First-principles data

With AM05, we obtain for hexagonal CdCu6Si [P-6m2] a cell volume of 99.36 Å³ and a number of formula units Z of 1.

With PBEsol, we obtain for hexagonal MgMoN2 [P-6m2] a cell volume of 158.2 Å³ and a number of formula units Z of 4.